Simulation summary

MACE-MPA-0 (machine-learned potential) run on TiSn2SiO8 (Cmm2) finished: cell volume (24 atoms) = 259.5 Å³